YScO3 [Pnma] (+0.5% uniaxial strain along [100]) was studied in r2SCAN, where its first-shell Sc bond distance (max.) equals 2.126 Å and its mean transverse normal strain equals -0.164 %.